| Formula | Symmetry | System | Functional | Result |
|---|---|---|---|---|
| orthorhombic Fe2CoCuB4 | Imm2 | uniaxial ε_[100] = -2.4%, ε_⊥ = 0 | PBEsol | near-Fermi-level density of states (DOS, window half-width ≈ 0.2 eV) 0.525 states/eV per atom; spin polarization near the Fermi level -37.89 %; largest atomic spin magnetic moment 0.814 μB; E_strained − E_unstrained 6.050 meV/atom; uniaxial stress (tension positive) -10.16 GPa |
| tetragonal LuCo2BGe | I4mm | cell parameters taken from LaCo2BGe | r2SCAN-L | near-Fermi-level density of states (DOS, window half-width ≈ 0.2 eV) 0.547 states/eV per atom |
| orthorhombic VRh | Cmmm | - | LDA | near-Fermi-level density of states (DOS, window half-width ≈ 0.2 eV) 0.811 states/eV per atom; average Fermi velocity 2.839 10⁵ m/s |
| hexagonal Mo2Zn2C | P6_3/mmc | - | HSE06 | near-Fermi-level density of states (DOS, window half-width ≈ 0.2 eV) 0.608 states/eV per atom |